| formula | space group | case | method | result |
|---|---|---|---|---|
| LaCuS2 | P21/c | La on Cu's site, in the growth that favours it most | r2SCAN with HSE06 band edges | formation energy with Fermi level in mid gap 3.50 eV |
| monoclinic germanium phosphide | - | for T = 300 K | r2SCAN+rVV10 | lattice thermal conductivity (a) 7.5 W/(m K); lattice thermal conductivity (b) 48 W/(m K); lattice thermal conductivity (c) 11 W/(m K) |
| monoclinic Cl₆Na₂RbTl₃ | C2/m | - | r2SCAN+SOC | r2SCAN gap with the coupling 3.43 eV |
| CaY2O4 | Cmcm | N on O's site, site 4a at 0 0 0 | HSE | transition level above valence band (+1/0) 0.82 eV; transition level below conduction band (+1/0) 3.90 eV; transition level above valence band (0/-1) 2.02 eV; transition level below conduction band (0/-1) 2.70 eV |